{"compound": "Hf3CuGa3", "space_group": "C2/m", "method": "DFT (r2SCAN)", "field gradient Vzz (Cu) [×10²¹ V/m²]": 2.41, "field gradient's asymmetry (Cu)": 0.00, "quadrupole coupling size (Cu) [MHz]": 12.8, "highest NQR line (Cu) [MHz]": 6.40}
{"compound": "CaH2P2O7", "space_group": "C2/c", "method": "DFT (r2SCAN)", "field gradient Vzz (Ca) [×10²¹ V/m²]": -3.59, "field gradient's asymmetry (Ca)": 0.92, "quadrupole coupling size (Ca) [MHz]": 3.54, "highest NQR line (Ca) [MHz]": 0.689, "field gradient Vzz (H) [×10²¹ V/m²]": 2.34, "field gradient's asymmetry (H)": 0.13}
{"compound": "Mg2Co3Si", "space_group": "R-3m", "method": "DFT (r2SCAN)", "field gradient Vzz (Mg) [×10²¹ V/m²]": -0.97, "field gradient's asymmetry (Mg)": 0.00, "quadrupole coupling size (Mg) [MHz]": 4.68, "highest NQR line (Mg) [MHz]": 1.40, "field gradient Vzz (Co) [×10²¹ V/m²]": -1.20, "field gradient's asymmetry (Co)": 0.45}
{"compound": "Na2BiInSe4", "space_group": "P2/m", "method": "r²SCAN+rVV10", "field gradient Vzz (Bi) [×10²¹ V/m²]": 2.32, "field gradient's asymmetry (Bi)": 0.46, "quadrupole coupling size (Bi) [MHz]": 23.7, "highest NQR line (Bi) [MHz]": 3.88, "field gradient Vzz (In) [×10²¹ V/m²]": 0.74, "field gradient's asymmetry (In)": 0.78}
{"compound": "LaScB12", "space_group": "P4/mmm", "method": "DFT (r2SCAN)", "field gradient Vzz (La) [×10²¹ V/m²]": 0.33, "field gradient's asymmetry (La)": 0.00, "quadrupole coupling size (La) [MHz]": 1.63, "highest NQR line (La) [MHz]": 0.349, "field gradient Vzz (Sc) [×10²¹ V/m²]": -0.31, "field gradient's asymmetry (Sc)": 0.00}
{"compound": "Ta2Ir2Au", "space_group": "P4/mbm", "method": "DFT (r2SCAN)", "field gradient Vzz (Ta) [×10²¹ V/m²]": 29.6, "field gradient's asymmetry (Ta)": 0.33, "quadrupole coupling size (Ta) [MHz]": 2266, "highest NQR line (Ta) [MHz]": 480}
{"compound": "kremersite ((NH4)2FeCl5·H2O)", "method": "r²SCAN+U+rVV10", "field gradient Vzz (N) [×10²¹ V/m²]": 0.176, "field gradient's asymmetry (N)": 0.48, "quadrupole coupling size (N) [MHz]": 0.087, "highest NQR line (N) [MHz]": 0.076, "field gradient Vzz (Fe) [×10²¹ V/m²]": 2.43, "field gradient's asymmetry (Fe)": 0.33}
{"compound": "Sc2Zn3In3", "space_group": "Pmmm", "method": "DFT (r2SCAN)", "field gradient Vzz (Sc) [×10²¹ V/m²]": 0.07, "field gradient's asymmetry (Sc)": 0.13, "quadrupole coupling size (Sc) [MHz]": 0.360, "highest NQR line (Sc) [MHz]": 0.077}
{"compound": "K2InGaF6", "space_group": "R-3", "method": "DFT (r2SCAN)", "field gradient Vzz (F) [×10²¹ V/m²]": 8.62, "field gradient's asymmetry (F)": 0.04}
{"compound": "CrIr8", "space_group": "I4/mmm", "method": "DFT (r2SCAN)", "field gradient Vzz (Cr) [×10²¹ V/m²]": -0.04, "field gradient's asymmetry (Cr)": 0.00, "highest NQR line (Cr) [MHz]": 0.081}
{"compound": "CaRuAs2", "space_group": "P4/nmm", "method": "DFT (r2SCAN)", "field gradient Vzz (Ca) [×10²¹ V/m²]": -1.90, "field gradient's asymmetry (Ca)": 0.00, "quadrupole coupling size (Ca) [MHz]": 1.88, "highest NQR line (Ca) [MHz]": 0.403, "field gradient Vzz (Ru) [×10²¹ V/m²]": 4.91, "field gradient's asymmetry (Ru)": 0.00}
{"compound": "CdPdRh2O6", "space_group": "Cmmm", "method": "DFT (r2SCAN)", "field gradient Vzz (Cd) [×10²¹ V/m²]": -8.08, "field gradient's asymmetry (Cd)": 0.30, "field gradient Vzz (Rh) [×10²¹ V/m²]": -6.22, "field gradient's asymmetry (Rh)": 0.51}
{"compound": "La2Zn15In2", "space_group": "R-3m", "method": "DFT (r2SCAN)", "field gradient Vzz (In) [×10²¹ V/m²]": -7.80, "field gradient's asymmetry (In)": 0.00, "quadrupole coupling size (In) [MHz]": 146, "highest NQR line (In) [MHz]": 24.3}
{"compound": "KZnBP2O8", "space_group": "C2/c", "method": "DFT (r2SCAN)", "field gradient Vzz (Zn) [×10²¹ V/m²]": 2.58, "field gradient's asymmetry (Zn)": 0.45, "quadrupole coupling size (Zn) [MHz]": 7.61, "highest NQR line (Zn) [MHz]": 2.20, "field gradient Vzz (B) [×10²¹ V/m²]": 0.132, "field gradient's asymmetry (B)": 0.36}
{"compound": "YBi3Mo2O12", "space_group": "C2/c", "method": "DFT (r2SCAN)", "field gradient Vzz (Y) [×10²¹ V/m²]": -11.1, "field gradient's asymmetry (Y)": 0.01, "field gradient Vzz (Mo) [×10²¹ V/m²]": -4.64, "field gradient's asymmetry (Mo)": 0.93, "quadrupole coupling size (Mo) [MHz]": 2.47, "highest NQR line (Mo) [MHz]": 0.660}
{"compound": "IrPdIn2", "space_group": "P4/mmm", "method": "DFT (r2SCAN)", "field gradient Vzz (In) [×10²¹ V/m²]": -7.64, "field gradient's asymmetry (In)": 0.83, "quadrupole coupling size (In) [MHz]": 143, "highest NQR line (In) [MHz]": 22.4}